Calculated properties

r²SCAN predicts that Ca4Mg3H14 (P-62m, #189) has a formation enthalpy of -0.50 eV atom⁻¹.
r²SCAN gives NiTi11O24 (Pmma, #51) a formation enthalpy of -3.09 eV atom⁻¹.
r²SCAN gives Y3Sc5 (P4/mmm, #123) a formation enthalpy of 0.08 eV atom⁻¹.
PET-OMat-S (machine-learned potential) predicts that Ir3Zn2 (R-3m, #166) has a formation enthalpy of -0.10 eV atom⁻¹.
LDA predicts that Zr2PtCo3Ge4 (P-4m2) (remark: doubtful: it includes the strain energy of another functional's geometry) has a formation enthalpy of -0.63 eV atom⁻¹.
r²SCAN gives LiO (P63/mmc) (started as wurtzite) a formation enthalpy of -0.98 eV atom⁻¹. As measured, Li2O2 (hexagonal, P63/mmc) has a formation enthalpy of -636 kJ/mol.
mBEEF predicts that WTaNb2C2 (P3m1) (remark: doubtful: it includes the strain energy of another functional's geometry) has a formation enthalpy of -0.42 eV atom⁻¹.
HSE predicts that Ca2VN3 (C2/c, #15) has a formation enthalpy of -1.07 eV atom⁻¹.
r²SCAN gives CePd2Ga2 (P4/nmm, #129) a formation enthalpy of -0.82 eV atom⁻¹.
r2SCAN+rVV10 gives Zr2Cl3 (P-3m1) a formation enthalpy of -1.86 eV atom⁻¹.
r2SCAN+rVV10 gives K2Li2PaTe4 (C2/m, #12) a formation enthalpy of -1.25 eV atom⁻¹.
GGA-PBEsol predicts that MnCu2Ga (P4/mmm, #123) has a formation enthalpy of -0.07 eV atom⁻¹.
TM gives Y2Au2Ga (Cmmm, #65) (remark: doubtful: it includes the strain energy of another functional's geometry) a formation enthalpy of -0.71 eV atom⁻¹.
MS-PBEl gives RuIr2CuAl4 (P4mm, #99) (remark: doubtful: it includes the strain energy of another functional's geometry) a formation enthalpy of -0.78 eV atom⁻¹.
r²SCAN predicts that Ga2GeO5 (R-3m, #166) has a formation enthalpy of -1.79 eV atom⁻¹.
r2SCAN+U predicts that a randomly substituted solid solution of In0.75V1.25O3 (C2/c, #15) has a formation enthalpy of -2.24 eV atom⁻¹.
LDA gives Sc3Zn2Ga (P-3m1, #164) a formation enthalpy of -0.50 eV atom⁻¹.
LAK gives IrSn2 (Fm-3m, #225) a formation enthalpy of -0.27 eV atom⁻¹.
r²SCAN predicts that Y5Ge3S (P63/mcm, #193) has a formation enthalpy of -1.29 eV atom⁻¹.
r2SCAN+rVV10 predicts that CsLiSnCl6 (P312) has a formation enthalpy of -1.71 eV atom⁻¹.
r²SCAN gives Ba8Au4Zn (C2/m, #12) a formation enthalpy of -0.48 eV atom⁻¹.
GGA-PBEsol predicts that MgCdTe2 (C2/m) has a formation enthalpy of -0.52 eV atom⁻¹.
r2SCAN+U predicts that NiGaO3 (R3, #146) has a formation enthalpy of -1.49 eV atom⁻¹.
r²SCAN predicts that Pd5SnSe (P4/mmm, #123) has a formation enthalpy of -0.36 eV atom⁻¹.
GGA-PBEsol gives LiCu2PSe4 (I-42m, #121) a formation enthalpy of -0.35 eV atom⁻¹.
r²SCAN predicts that Li4Si2H (Cmmm) has a formation enthalpy of -0.31 eV atom⁻¹.
HSE06+D3(BJ) gives ordered VS1.5Se0.5 (Pm, #6) a formation enthalpy of -1.07 eV atom⁻¹.
r²SCAN gives SrFe2In3 (Cmcm, #63) a formation enthalpy of -0.08 eV atom⁻¹.
revPBE predicts that rutile-type chromium dioxide has a formation enthalpy of -1.75 eV atom⁻¹. In experiments on it, the formation enthalpy is -598 kJ/mol (298 K).
PET-MAD-S 1.6 (machine-learned potential) gives LiBa2AgP2 (P-6m2, #187) a formation enthalpy of -1.01 eV atom⁻¹.
r²SCAN gives Fe2CuAl3 (P4/mmm, #123) a formation enthalpy of -0.21 eV atom⁻¹.
r²SCAN predicts that SrHfSi2O7 (C2, #5) has a formation enthalpy of -3.35 eV atom⁻¹.